DFT results

Calculations on tetragonal LaNiZnN [P4/nmm, No. 129] with DFT-r2SCAN yield a volume of the unit cell (8 atoms) of 129.0 Å³ and a volume per atom of 16.12 Å³.

With DFT-r2SCAN, we obtain for hexagonal Rb₂NaP [P6₃/mmc, No. 194] a cell volume of 271.4 Å³ and a number of atoms in the cell of 8.

Calculations on Ag2HgSnS2Te2 [Fmm2] with DFT-PBEsol yield a volume of the conventional unit cell of 900.1 Å³, a number of formula units Z of 4 and a volume per atom of 28.13 Å³.

With BEEF-vdW, we obtain for tetragonal Li₄Cu [I4/mmm, No. 139] a unit cell volume (Z = 2) of 167.3 Å³.

Calculations on Co3GaN [Pm-3m] with DFT-r2SCAN yield a unit cell volume (5 atoms) of 51.55 Å³.

With HSE06+D3, we obtain for LiYSnBr6 [P312] a cell volume of 267.8 Å³ and a number of formula units Z of 1.

Calculations on tetragonal BaSrHfTiO₆ [P4/nmm, No. 129] with DFT-r2SCAN yield a conventional cell volume (20 atoms) of 267.1 Å³.

With DFT-HSE06, we obtain for orthorhombic lanthanum carbide [Fmmm, No. 69] a unit cell volume (Z = 4) of 203.4 Å³.

With DFT-r2SCAN, we obtain for LiRhSn [P63/mmc] a volume of the unit cell (Z = 2) of 98.22 Å³.

Calculations on triclinic C₇H₅NO₅ [P1̄, No. 2] with r2SCAN+D3(BJ) yield a unit cell volume (36 atoms) of 344.9 Å³.

With DFT-HSE06, we obtain for BaSr2Mn2O8 [R3m] a conventional cell volume (hexagonal axes, 39 atoms) of 565.3 Å³ and a volume per atom of 14.50 Å³.

With PET-MAD-S 1.6+D3(BJ) (machine-learned potential), we obtain for monoclinic Sn₂Ge₂S₃Se₅ [Pm, No. 6] a cell volume (12 atoms) of 280.4 Å³ and a volume per atom of 23.37 Å³.

With DFT-r2SCAN, we obtain for trigonal LiMgAlH₆ [P321, No. 150] a conventional cell volume (Z = 3) of 237.9 Å³.

Calculations on CoCrAs2 [Pmn21] with MACE-MPA-0 (machine-learned potential) yield a volume of the unit cell (Z = 2) of 115.6 Å³ and a volume per atom of 14.45 Å³.

With DFT-PBEsol, we obtain for vacancy-ordered double perovskite cesium hexaiodostannate(IV) a unit cell volume of 1540 Å³ and a number of atoms in the cell of 36.

With DFT (LDA), we obtain for hexagonal boron nitride [P6̄m2, No. 187] a cell volume of 34.35 Å³, a number of atoms in the cell of 4 and a volume per atom of 8.589 Å³.

With r2SCAN+D3(BJ), we obtain for rhombohedral Ga₃AlSb₄ [R3m, No. 160] a unit-cell volume (hexagonal axes) of 686.2 Å³ and a number of formula units Z of 3.

With DFT-r2SCAN, we obtain for trigonal Ca₃Mg₂Cu₂As₄ [P3̄m1, No. 164] a volume of the unit cell of 234.0 Å³ and a number of formula units Z of 1.

With DFT-PBE, we obtain for orthorhombic GeSi₂O₆ [C222, No. 21] a unit cell volume (18 atoms) of 267.1 Å³.

Calculations on tetragonal palladium(II) sulfide with rVV10 yield a volume of the conventional unit cell (16 atoms) of 290.4 Å³ and a volume per atom of 18.15 Å³.

With DFT-PBEsol, we obtain for cubic TiCu₂Al [Pm3̄m, No. 221] a volume of the conventional unit cell of 214.4 Å³ and a number of formula units Z of 4.

Calculations on orthorhombic terbium(III) hydride [Pmmn, No. 59] with DFT-r2SCAN yield a unit-cell volume (Z = 2) of 71.52 Å³.

Calculations on tetragonal ordered Hf₀.₅Ti₀.₅O₂ [P4̄2₁m, No. 113] with PET-OMat-S+D3(BJ) (machine-learned potential) yield a unit cell volume of 138.1 Å³, a number of atoms in the cell of 12 and a volume per atom of 11.51 Å³.

With PBE+D3, we obtain for trigonal Li₄CS₆O [P31m, No. 157] a unit cell volume of 185.0 Å³ and a number of formula units Z of 1.

With GFN1-xTB (tight binding), we obtain for cubic Ru₇Co [Im3̄m, No. 229] a conventional cell volume of 230.7 Å³ and a number of atoms in the cell of 16.

Calculations on monoclinic Ag₄Fe₂Sn₂Se₇S [Pm, No. 6] with DFT-PBEsol (remark: not the ground state) yield a cell volume V (16 atoms) of 398.3 Å³.

With PET-OMat-S (machine-learned potential), we obtain for PbGe7 [P-4m2] a unit cell volume (8 atoms) of 209.7 Å³.

With rev-vdW-DF2, we obtain for rhombohedral VN₂S₆ [R3, No. 146] a unit cell volume (hexagonal axes) of 440.1 Å³ and a number of atoms in the cell of 27.

With r2SCAN+rVV10, we obtain for orthorhombic tellurium(IV) oxide [P2₁2₁2₁, No. 19] a conventional cell volume (Z = 4) of 181.7 Å³.

Calculations on rhombohedral Co₂Ni₅Ga₄Sb₄ [R3̄m, No. 166] with r2SCAN+rVV10 yield a volume of the unit cell (hexagonal axes) of 673.2 Å³, a number of atoms in the cell of 45 and a volume per atom of 14.96 Å³.

With DFT-PBEsol, we obtain for monoclinic Sn₅Se₅S [C2/m, No. 12] a conventional cell volume of 573.9 Å³, a number of formula units Z of 2 and a volume per atom of 26.08 Å³.

With DFT-PBEsol, we obtain for rhombohedral ordered Si₀.₅Ge₀.₂Sn₀.₃ [R3m, No. 160] a unit cell volume (hexagonal axes) of 731.4 Å³ and a number of atoms in the cell of 30.